Crystal; Symmetry; Theory; Theoretical electronic band gap [eV]
Mg5Rh6Si; Cmmm; HSE06; 0.00
RbNa2PO4; I-42m; HSE06; 6.02